r2SCAN0 run on antiferroelectric orthorhombic NbNaO3 [Pbcm] finished: unit cell volume = 464.8 Å³, number of atoms in the cell = 40
optB88-vdW run on CdBrI [P3m1] finished: unit cell volume (3 atoms) = 100.0 Å³
r2SCAN+SOC run on hafnium gallium carbide (Hf2GaC) [R3m] finished: unit cell volume (hexagonal axes, Z = 3) = 194.6 Å³
PET-OMat-S (machine-learned potential) run on intermetallic CoCuAl3 [I4mm] (remark: doubtful: it relaxed to a cell whose proportions differ from the given one's by over 8%) finished: unit cell volume = 133.3 Å³, number of formula units Z = 2
GGA-PBEsol run on MnKC3N3 [Fm-3m] finished: unit cell volume (Z = 8) = 978.2 Å³, volume per atom = 15.28 Å³
r²SCAN run on ThNi2P2 [P4/nmm] finished: unit cell volume = 151.1 Å³, number of formula units Z = 2, volume per atom = 15.11 Å³
r²SCAN run on Ba2Sn3O8 [C2/m] finished: unit cell volume = 421.7 Å³, number of atoms in the cell = 26
EAM (force field) run on intermetallic TiTaWMo [Pmmm] finished: unit cell volume (4 atoms) = 66.43 Å³, volume per atom = 16.61 Å³
MACE-MPA-0+D3(BJ) (machine-learned potential) run on BiSb3Se4Cl4 [Cm] finished: unit cell volume (Z = 2) = 697.2 Å³, volume per atom = 29.05 Å³
WC run on cadmium selenide (CdSe) [P4_2/mnm] finished: unit cell volume = 239.8 Å³, number of formula units Z = 4
r²SCAN run on Dy2PdGeO6 [P-4m2] finished: unit cell volume = 498.4 Å³, number of atoms in the cell = 40
r2SCAN+D4 run on GeNCl [Pca2_1] finished: unit cell volume = 236.4 Å³, number of formula units Z = 4, volume per atom = 19.70 Å³
GGA-PBEsol run on indium cobalt antimonide (InCoSb) [F-43m] finished: unit cell volume = 228.0 Å³, number of formula units Z = 4
SOGGA run on Cs2RbScF6 [Fm-3m] finished: unit cell volume (Z = 4) = 810.2 Å³
GGA-PBEsol run on Ag2Pb3 [P63/mmc] finished: unit cell volume (Z = 2) = 261.6 Å³
LDA run on Al8P3As5 [Pm] finished: unit cell volume = 342.8 Å³, number of atoms in the cell = 16
GGA-PBEsol run on NbTaHfSr3O9 [Amm2] finished: unit cell volume = 397.4 Å³, number of atoms in the cell = 30
r²SCAN run on intermetallic CoNi3 [R-3m] finished: unit cell volume (hexagonal axes) = 126.6 Å³, number of atoms in the cell = 12
GGA-PBEsol run on TiSiO4 [F-43m] finished: unit cell volume = 494.8 Å³, number of formula units Z = 4
PBE0 run on Cu3CdTi4O12 [Im-3] finished: unit cell volume = 400.4 Å³, number of formula units Z = 2, volume per atom = 10.01 Å³
SevenNet-0 (machine-learned potential) run on magnesium mercury telluride (MgHgTe2) [Amm2] finished: unit cell volume = 1141 Å³, number of formula units Z = 8, volume per atom = 35.67 Å³
r2SCAN+rVV10 run on Al4SiC4 [Pnma] finished: unit cell volume (36 atoms) = 400.7 Å³
r²SCAN run on Pb4STe3 [C2/m] finished: unit cell volume = 521.9 Å³, number of formula units Z = 2
PET-OMAD-S+D3(BJ) (machine-learned potential) run on yttrium lutetium oxide (YLuO3) [Pnma] finished: unit cell volume = 261.5 Å³, number of formula units Z = 4